DFT results

AlSb(110)/CdF2(110); r2SCAN+rVV10; interfacial work of separation 1.19 J m-2; shortest interatomic distance across the interface 1.73 Å; dipole-induced potential shift at the interface 1.31 eV
AuZn(110)/Rh(100), coincidence cell 4; r2SCAN+rVV10; interfacial work of separation 4.33 J m-2; shortest interatomic distance across the interface 2.59 Å; contact potential difference Φ(AuZn) − Φ(Rh) -0.348 eV
Fdd2 Au2O3(110) on I4mm BaSrTi2O6(110) [perovskite (100)]; r2SCAN+rVV10; interfacial work of separation 1.32 J m-2; shortest interatomic distance across the interface 2.00 Å; dipole-induced potential shift at the interface 5.04 eV
RbLaSe2(0001)/RbNdSe2(0001), coincidence cell 3; r2SCAN+rVV10; interfacial work of separation 1.11 J m-2; shortest interatomic distance across the interface 3.44 Å; dipole-induced potential shift at the interface -0.0252 eV
Au(110)/ZrOS(110); r2SCAN+rVV10 (remark: this method failed a lab check: work of separation); interfacial work of separation 1.09 J m-2
SnO2(100)/Ba3V2O8(01-12); r2SCAN+rVV10; interfacial work of separation 1.00 J m-2; shortest interatomic distance across the interface 2.01 Å; dipole-induced potential shift at the interface 1.51 eV
LaB6(111)/LaYO3(110); r2SCAN+rVV10 (remark: this method failed a lab check: work of separation); interfacial work of separation 1.64 J m-2
Nb2AlC(0001)/CaCd2Sb2(0001); r2SCAN+rVV10 (remark: this method failed a lab check: work of separation); interfacial work of separation 2.50 J m-2
MgCu2(110)/InGaAs2(100) [zincblende (110)]; r2SCAN+rVV10 (remark: this method failed a lab check: work of separation); interfacial work of separation 1.71 J m-2
Immm V3B4(001) on P42/mnm MgF2(100); r2SCAN+rVV10 (remark: this method failed a lab check: work of separation); interfacial work of separation 1.17 J m-2
RuAl(110) bonded to CaF2(111) (fluorite type); r2SCAN+rVV10 (remark: this method failed a lab check: a work of adhesion's change between two substrates); interfacial work of separation 0.45 J m-2; interfacial work of adhesion (bounded above by 2γ of the metal) 0.45 J m-2; contact angle (CA) 146 °
NaLuS2(10-14)/NaTmS2(10-14); r2SCAN+rVV10; interfacial work of separation 1.31 J m-2; shortest interatomic distance across the interface 2.68 Å; dipole-induced potential shift at the interface 0.04 eV
Fm-3m CaSe(100) on P-3m1 SrMg2As2(10-11); r2SCAN+rVV10; interfacial work of separation 0.727 J m-2; shortest interatomic distance across the interface 2.58 Å; dipole-induced potential shift at the interface -0.0624 eV
SrNb4O6(001)/hexagonal YSi2(10-10); r2SCAN+rVV10; interfacial work of separation 1.31 J m-2; shortest interatomic distance across the interface 2.32 Å; contact potential difference Φ(SrNb4O6) − Φ(YSi2) -1.80 eV
TiSi2(010) (Cmcm)/ScAlO3(001); r2SCAN+rVV10 (remark: this method failed a lab check: work of separation); interfacial work of separation 1.78 J m-2
R-3m NaYS2(10-14) on F-43m ZnTe(110); r2SCAN+rVV10; interfacial work of separation 0.286 J m-2; shortest interatomic distance across the interface 2.37 Å; dipole-induced potential shift at the interface -0.669 eV
Pm-3m Cu3Au(111) on P-31c Ti6O(0001); r2SCAN+rVV10; interfacial work of separation 4.01 J m-2; shortest interatomic distance across the interface 2.51 Å; contact potential difference Φ(Cu3Au) − Φ(Ti6O) 0.47 eV
Fm-3m Ag(111) on Pmmn Cu3Al(001); r2SCAN+rVV10; interfacial work of separation 2.43 J m-2; shortest interatomic distance across the interface 2.60 Å; contact potential difference Φ(Ag) − Φ(Cu3Al) -0.234 eV
NiTiO3(0001)/GeSb2Te4(0001); r2SCAN+rVV10; interfacial work of separation 0.513 J m-2; shortest interatomic distance across the interface 2.88 Å; dipole-induced potential shift at the interface 0.387 eV
NaF(100)/CsPbF3(100); r2SCAN+rVV10; interfacial work of separation 0.303 J m-2; shortest interatomic distance across the interface 2.33 Å; dipole-induced potential shift at the interface 0.480 eV
Pna21 ZnCl2(110) on P-3m1 SrMg2As2(0001), fit 2; r2SCAN+rVV10; interfacial work of separation 0.707 J m-2; shortest interatomic distance across the interface 2.36 Å; dipole-induced potential shift at the interface 1.45 eV
P63mc ZnO(11-20) on I41/amd BaCu2O2(100); r2SCAN+rVV10; interfacial work of separation 1.61 J m-2; shortest interatomic distance across the interface 1.84 Å; dipole-induced potential shift at the interface 1.86 eV
Fm-3m Rh(111) on I4/m Ti5Se4(100); r2SCAN+rVV10; interfacial work of separation 2.36 J m-2; shortest interatomic distance across the interface 2.25 Å; contact potential difference Φ(Rh) − Φ(Ti5Se4) 1.78 eV
Si(110)/HfO2(010) (Pbca); r2SCAN+rVV10; interfacial work of separation 2.03 J m-2; shortest interatomic distance across the interface 1.70 Å; dipole-induced potential shift at the interface 1.16 eV
CaMg2N2(0001)/CaSnF6(11-20), coincidence cell 2; r2SCAN+rVV10; interfacial work of separation 1.10 J m-2; shortest interatomic distance across the interface 1.96 Å; dipole-induced potential shift at the interface -1.02 eV
R3m MoS2(0001) on P63/mmc MoTe2(0001); r2SCAN+rVV10; interfacial work of separation 0.33 J m-2; shortest interatomic distance across the interface 3.67 Å; dipole-induced potential shift at the interface 0.11 eV
Sc5Ge3(10-10)/ScGe(010); r2SCAN+rVV10; interfacial work of separation 2.12 J m-2; shortest interatomic distance across the interface 2.75 Å; contact potential difference Φ(Sc5Ge3) − Φ(ScGe) 0.316 eV
V(110) bonded to Ti2N(111) (anti-rutile type); r2SCAN+rVV10; interfacial work of separation 3.94 J m-2; interfacial work of adhesion (bounded above by 2γ of the metal) 3.94 J m-2; contact angle (CA) 69.7 °; interfacial separation 1.18 Å
MnPt(001)/BaNb4O6(001); r2SCAN+rVV10; interfacial work of separation 2.12 J m-2; shortest interatomic distance across the interface 2.08 Å; contact potential difference Φ(MnPt) − Φ(BaNb4O6) 1.07 eV
I4/mmm NbPd3(101) on F-43m BP(110); r2SCAN+rVV10 (remark: this method failed a lab check: work of separation); interfacial work of separation 3.67 J m-2
W(110) bonded to Mo2B(101) (CuAl2 type); r2SCAN+rVV10; interfacial work of separation 5.43 J m-2; interfacial work of adhesion (bounded above by 2γ of the metal) 5.43 J m-2; contact angle (CA) 67 °; interfacial separation 1.97 Å
Mo(110) bonded to K-terminated KMgF3(001) (cubic perovskite type); r2SCAN+rVV10 (remark: this method failed a lab check: a work of adhesion's change between two substrates); interfacial work of separation 0.30 J m-2; interfacial work of adhesion (bounded above by 2γ of the metal) 0.30 J m-2; contact angle (CA) 155 °